First-principles data

According to r2SCAN, K3ScH2F4 (C2/m) has a volume of 17.7 Å^3/atom.